Simulation summary

Calculations on wurtzite CdS (P63mc) with PBE+D3(BJ) yield a unit cell volume (Z = 2) of 101.2 Å³. With PBEsol, we obtain for intermetallic Fe7Al (Fm-3m, #225) a unit cell volume of 362.8 Å³ and a number of atoms in the cell of 32. Calculations on sodium auride (Pm-3m, #221) with PBEsol yield a unit cell volume (2 atoms) of 40.33 Å³. With r²SCAN+rVV10, we obtain for the thallium cadmium bromide Tl6CdBr8 (Fm-3m, #225) a unit cell volume (60 atoms) of 2245 Å³.